DFT (PBE) gives RuC2 [Pmmn] (on the lattice of RuB2) a theoretical energy band gap of 0.00 eV.